First-principles data

According to r2SCAN+D3(BJ), W2TaS4Se2 (P3m1) has a unit-cell volume of 178.1 Å³, a number of atoms in the cell of 9 and a volume per atom of 19.79 Å³.
At the DFT (r2SCAN) level, Hf3Sn3P5N3 (P-6) shows a unit cell volume (14 atoms) of 328.3 Å³ and a volume per atom of 23.45 Å³.
According to LAK, hcp thulium has a volume of the unit cell (2 atoms) of 63.92 Å³.
According to DFT (PBEsol), TiGeSi2O8 (Imm2) has a conventional cell volume of 212.1 Å³, a number of atoms in the cell of 24 and a volume per atom of 8.839 Å³.
At the MACE-MPA-0 (machine-learned potential) level, Ge2BiSb3S8 (C222) shows a cell volume of 670.8 Å³, a number of atoms in the cell of 28 and a volume per atom of 23.96 Å³.
At the DFT (r2SCAN) level, Zr4PtSi4 (C2/m) shows a volume of the unit cell of 627.5 Å³, a number of atoms in the cell of 36 and a volume per atom of 17.43 Å³.
According to DFT (r2SCAN), Sr3Be4N4Te (P4/nbm) has a unit cell volume (24 atoms) of 363.4 Å³.
At the DFT (r2SCAN) level, Nb2C (Pnnm) shows a cell volume (Z = 2) of 84.00 Å³.
According to PBE+U, GaCoBaF7 (C2) has a unit cell volume (40 atoms) of 548.0 Å³.
At the SevenNet-0+D3(BJ) (machine-learned potential) level, ZrHf3O8 (Cc) shows a conventional cell volume of 479.6 Å³ and a number of atoms in the cell of 48.
At the PET-OMat-S (machine-learned potential) level, FeKS3 (R-3m) shows a volume of the unit cell (hexagonal axes, 30 atoms) of 676.5 Å³.
At the DFT (r2SCAN) level, Ti2Si3As (Cmcm) shows a cell volume (24 atoms) of 359.3 Å³ and a volume per atom of 14.97 Å³.
At the DFT (r2SCAN) level, CsCrTe2 (I-4m2) shows a volume of the conventional unit cell of 302.1 Å³ and a number of formula units Z of 2.
At the HISS level, PdCaTeO6 (P312) shows a conventional cell volume (Z = 1) of 114.1 Å³.
According to DFT-LDA, C2H6Zn (P21/c) has a unit cell volume (Z = 2) of 149.5 Å³ and a volume per atom of 8.305 Å³.
At the r2SCAN+rVV10 level, Zn2BO4H (P21) shows a cell volume V (16 atoms) of 177.9 Å³ and a volume per atom of 11.12 Å³.
At the DFT (PBEsol) level, AuTa2C (P63/mmc) shows a volume of the unit cell (Z = 2) of 115.8 Å³.
At the DFT (PBE) level, WGe2O6 (C222) shows a volume of the conventional unit cell (18 atoms) of 371.0 Å³ and a volume per atom of 20.61 Å³.
According to DFT (r2SCAN), lithium scandate (I41/amd) has a volume of the conventional unit cell of 161.9 Å³ and a number of atoms in the cell of 16.
At the r2SCAN+rVV10 level, Pt2S3Te (P3m1) shows a unit cell volume of 121.6 Å³, a number of formula units Z of 1 and a volume per atom of 20.26 Å³.
At the SevenNet-0 (machine-learned potential) level, AuCeOS (Cmme) shows a volume of the unit cell (Z = 4) of 292.7 Å³ and a volume per atom of 18.30 Å³.
According to r2SCAN+U+rVV10, Mo2NaO2Cl6 (C2/m) has a unit cell volume (Z = 2) of 464.2 Å³.
According to DFT (PBE), Cs3K3O2Br2 (Fmmm) has a unit cell volume of 1408 Å³, a number of formula units Z of 4 and a volume per atom of 35.21 Å³.
At the DFT (PBE) level, Sn2PdAu (P-3m1) shows a conventional cell volume (4 atoms) of 87.94 Å³.